Simulation summary

With OFR2, we obtain for Ti5Ge3 (space group P63/mcm) a unit cell volume (Z = 2) of 252.3 Å³.

Calculations on Rb3NbTe4 (space group I-42m) with DFT-PBEsol yield a volume of the unit cell (Z = 2) of 899.2 Å³.

Calculations on Cs13Rb (space group R-3) with DFT-r2SCAN yield a volume of the unit cell (hexagonal axes) of 5125 Å³, a number of atoms in the cell of 42 and a volume per atom of 122.0 Å³.

Calculations on scandium disilicide (space group Cmcm) with HSE12s+SOC yield a conventional cell volume of 199.7 Å³, a number of atoms in the cell of 12 and a volume per atom of 16.64 Å³.

With PET-OMat-S (machine-learned potential), we obtain for Sr2NdIn (space group Fm-3m) a unit cell volume of 603.6 Å³ and a number of formula units Z of 4.

With DFT-PBE, we obtain for In2NAs (space group R3m) a cell volume (hexagonal axes, 24 atoms) of 533.8 Å³.

With DFT-r2SCAN, we obtain for Tutton salt Tl2Mg(SeO4)2·6H2O a unit cell volume of 713.0 Å³ and a number of atoms in the cell of 62.

With r2SCAN+rVV10, we obtain for Mn3Sn (space group Fm-3m) (remark: not the ground state) a volume of the unit cell of 256.4 Å³, a number of formula units Z of 4 and a volume per atom of 16.02 Å³.

With r2SCAN-L, we obtain for Sr2Zn3Al5 (space group P-4m2) a unit cell volume of 208.3 Å³ and a number of formula units Z of 1.

With DFT-PBEsol, we obtain for YZnIn (space group C2/m) a unit-cell volume of 261.6 Å³ and a number of formula units Z of 4.

Calculations on Tl2Hg2CdSe4 (space group C2/m) with r2SCAN+rVV10 yield a conventional cell volume (Z = 4) of 1038 Å³.

Calculations on Ag5CuSn6 (space group R-3) with PET-OMAD-S (machine-learned potential) yield a unit cell volume (hexagonal axes) of 783.9 Å³, a number of formula units Z of 3 and a volume per atom of 21.78 Å³.

Calculations on quadruple perovskite YCu3V4O12 with DFT-r2SCAN yield a cell volume V of 387.2 Å³ and a number of atoms in the cell of 40.

With DFT-PBEsol, we obtain for indium fluoride (space group P-3m1) (remark: doubtful) a conventional cell volume (Z = 1) of 51.51 Å³ and a volume per atom of 12.88 Å³.

Calculations on B2SeS2 (space group Cm) with r2SCAN+rVV10 yield a unit-cell volume (Z = 2) of 191.7 Å³ and a volume per atom of 19.17 Å³.

With DFT-PBEsol, we obtain for Y3Sc2InN6 (space group P2/m) a cell volume V of 156.6 Å³, a number of formula units Z of 1 and a volume per atom of 13.05 Å³.

With r2SCAN+rVV10, we obtain for Rb3Nd2PmS6 (space group C2/m) a unit cell volume of 693.6 Å³ and a number of formula units Z of 2.

With DFT-r2SCAN, we obtain for ThCu2As2 (space group Pnma) a cell volume V (20 atoms) of 375.6 Å³ and a volume per atom of 18.78 Å³.

With r2SCAN+rVV10, we obtain for CdSn4Se5 (space group P3m1) a unit cell volume of 278.6 Å³ and a number of atoms in the cell of 10.

Calculations on zinc-blende indium phosphide (space group F-43m) with DFT-r2SCAN yield a unit cell volume of 205.9 Å³, a number of formula units Z of 4 and a volume per atom of 25.74 Å³.

With DFT-PBEsol, we obtain for CuCd (space group Pm-3m) a volume of the unit cell (Z = 1) of 30.53 Å³.

Calculations on RuO2 (space group P42/mnm) with MACE-MPA-0 (machine-learned potential) yield a unit cell volume of 65.84 Å³ and a number of formula units Z of 2.

With DFT-PBEsol, we obtain for Sr3Zr2TiO9 (space group Cmmm) a volume of the unit cell (Z = 2) of 400.5 Å³ and a volume per atom of 13.35 Å³.

Calculations on HfVS4 (space group R-3m) with DFT-PBE yield a cell volume V (hexagonal axes, Z = 3) of 331.4 Å³.

With DFT (LDA), we obtain for ullmannite-type PdSbS (space group P213) a cell volume of 228.3 Å³, a number of atoms in the cell of 12 and a volume per atom of 19.03 Å³.

With DFT-r2SCAN, we obtain for Sn5SiN8 (space group Pm) a unit cell volume (14 atoms) of 214.2 Å³.

With DFT-PBE, we obtain for zinc-blende beryllium sulfide a conventional cell volume (Z = 4) of 116.7 Å³.

Calculations on Al3BN2P2 (space group P-4m2) with MS2 yield a unit cell volume (8 atoms) of 102.3 Å³.

Calculations on KBaNi4P4 (space group P4/mmm) with DFT-r2SCAN yield a unit cell volume (10 atoms) of 183.9 Å³ and a volume per atom of 18.39 Å³.

Calculations on BaSn5 (space group P6/mmm) with BEEF-vdW yield a unit cell volume of 189.8 Å³ and a number of atoms in the cell of 6.

With DFT-r2SCAN, we obtain for Sc2SnSb (space group R-3m) a volume of the unit cell (hexagonal axes, 12 atoms) of 305.8 Å³.

Calculations on Hg4MgS4Se (space group R3m) with PBEsol+D3(BJ) yield a cell volume V (hexagonal axes) of 745.3 Å³, a number of atoms in the cell of 30 and a volume per atom of 24.84 Å³.